Calculated properties

We ran r2SCAN on LiAg in P-6m2, #187 (using the LiPt cell parameters) and found that its resistivity from phonons at 300 K (along c) is 7.399 μΩ cm.